According to DFT (r2SCAN), La2Au3Al4Si2 (Cmmm) has an elastic stiffness C44 of 64.3 GPa, an elastic stiffness C55 of 47.2 GPa and an elastic stiffness C66 of 62.8 GPa.
According to DFT (r2SCAN), Mg2PtSi2 (C2/m) has an elastic stiffness C44 of 26.0 GPa, an elastic stiffness C55 of 74.1 GPa, an elastic stiffness C66 of 31.3 GPa, an elastic stiffness C15 of 8.1 GPa, an elastic stiffness C25 of 13.2 GPa and an elastic stiffness C35 of 3.8 GPa.